At the PBEsol+DMFT level, Ti2NbAl3 intermetallic in Cmmm, #65 shows a maximum PM-phase persistent d-shell moment of 0.224 Bohr magnetons, a maximum instantaneous local moment of a d shell of 1.723 Bohr magnetons and a m*/m_band of 1.208.
At the PBEsol+DMFT level, Co2V2Se3S3 in Pm, #6 (superlattice, 1/1 stacking) shows a maximum PM-phase persistent d-shell moment of 0.660 Bohr magnetons, a maximum instantaneous local moment of a d shell of 1.955 Bohr magnetons and a m*/m_band of 1.538.
According to PBEsol+DMFT, Ta2W3Mo2 intermetallic in R-3m, #166 has a maximum PM-phase persistent d-shell moment of 0.000 Bohr magnetons, a maximum instantaneous local moment of a d shell of 1.711 Bohr magnetons and a m*/m_band of 1.022.
At the PBEsol+DMFT level, Mn4VFeGe2N2 in I422, #97 shows a maximum PM-phase persistent d-shell moment of 1.459 Bohr magnetons, a maximum instantaneous local moment of a d shell of 2.392 Bohr magnetons and a m*/m_band of 3.127.